compound	space group	system	functional	remark	result
hexagonal Zr<sub>2</sub>S	P6<sub>3</sub>/mmc	Sn at the Zr position, 1 out of 16	AM05	doubtful: it includes the strain energy of another functional's geometry	substitution energy 0.79 eV
monoclinic Ag<sub>3</sub>SbI<sub>2</sub>F<sub>6</sub>	C2/m	121Sb Mössbauer spectrum	r2SCAN	-	isomer shift against InSb (Sb) 9.64 mm/s; quadrupole coupling (Sb) -0.77 mm/s; field gradient Vzz (Sb) 1.76 ×10²¹ V/m²; field gradient's asymmetry (Sb) 0.08
silver nickel oxide	-	(100) film, ca. 10 Å thick, in the ordered crystal's own setting, outermost O sites occupied by S	PBEsol	-	mean distance to the nearest neighbour 1.952 Å; height between the outermost atoms 10.05 Å; distance from a replaced site to the nearest atom of the rest of the film 2.124 Å
W2GaC	R3m	on the lattice of Nb2GaC	HSE06	-	calculated band gap 0.00 eV